DFT (r2SCAN) predicts that monoclinic TiNb2O7 (space group Cm) has a formation energy relative to the convex hull of 8 meV per atom, a crystal binding energy relative to isolated atoms of 6.76 eV/atom and a ρ of 4.29 g cm⁻³. Measurements on TiNb2O7 (monoclinic, C2/m) find a density of 4.34 g/cm³.
r2SCAN+rVV10 gives Ba3O2Br2 (space group C2/m) a formation energy relative to the convex hull of 34 meV per atom, a crystal binding energy relative to isolated atoms of 4.93 eV/atom and a ρ of 4.84 g cm⁻³.
r2SCAN+rVV10 predicts that triclinic C20H32Ag2N6O6P2 (space group P-1) has a formation energy relative to the convex hull of 270 meV per atom, a crystal binding energy relative to isolated atoms of 4.48 eV/atom and a ρ of 2.00 g cm⁻³.
DFT (r2SCAN) gives orthorhombic Ba3AlF9 (space group Pnma) a formation energy relative to the convex hull of 8 meV per atom, a crystal binding energy relative to isolated atoms of 5.48 eV/atom and a ρ of 4.89 g cm⁻³.
r2SCAN+U gives CoCr2TiO6 (space group R3) a formation energy relative to the convex hull of 56 meV per atom and a ρ of 5.09 g cm⁻³.
r2SCAN+rVV10 predicts that triclinic C5H6N4 (space group P-1) has a formation energy relative to the convex hull of 177 meV per atom, a crystal binding energy relative to isolated atoms of 4.82 eV/atom and a ρ of 1.51 g cm⁻³.
r2SCAN+rVV10 predicts that monoclinic LiAgYCl5 (space group C2/c) has a formation energy relative to the convex hull of 46 meV per atom, a crystal binding energy relative to isolated atoms of 3.97 eV/atom and a ρ of 3.18 g cm⁻³.
DFT (r2SCAN) gives monoclinic CsRb2PdF6 (space group P2_1/c) a formation energy relative to the convex hull of 43 meV per atom, a crystal binding energy relative to isolated atoms of 3.58 eV/atom and a ρ of 4.24 g cm⁻³.
r2SCAN+rVV10 predicts that monoclinic C7H9NOS (space group P2_1/c) has a formation energy relative to the convex hull of 191 meV per atom, a crystal binding energy relative to isolated atoms of 4.65 eV/atom and a ρ of 1.42 g cm⁻³.
r2SCAN+rVV10 predicts that monoclinic ordered Mg0.5Cd0.5Se (space group Cm) has a formation energy relative to the convex hull of 12 meV per atom, a crystal binding energy relative to isolated atoms of 3.22 eV/atom and a ρ of 4.50 g cm⁻³.
r2SCAN+U predicts that orthorhombic EuUO3 (space group Pnma) has a formation energy relative to the convex hull of 29 meV per atom and a ρ of 9.17 g cm⁻³.
r2SCAN+rVV10 gives rhombohedral Rb3Bi3US8 (space group R-3m) a formation energy relative to the convex hull of 3 meV per atom, a crystal binding energy relative to isolated atoms of 3.82 eV/atom, a ρ of 5.09 g cm⁻³ and a formation energy per atom including spin-orbit coupling of -1.034 eV/atom.
r2SCAN+U predicts that triclinic ZnVSiO5 (space group P-1) has a formation energy relative to the convex hull of 46 meV per atom and a ρ of 4.29 g cm⁻³.
r2SCAN+rVV10 gives SrCaP2 (space group P-62m) a formation energy relative to the convex hull of 0.0 meV per atom, a crystal binding energy relative to isolated atoms of 4.09 eV/atom and a ρ of 3.03 g cm⁻³.
r2SCAN+rVV10 predicts that monoclinic C7H4BrN (space group P2_1/c) has a formation energy relative to the convex hull of 387 meV per atom, a crystal binding energy relative to isolated atoms of 5.24 eV/atom and a ρ of 1.93 g cm⁻³.
r2SCAN+U predicts that triclinic CuMn2Ti3(PO4)6 (space group P1) has a formation energy relative to the convex hull of 28 meV per atom and a ρ of 3.32 g cm⁻³.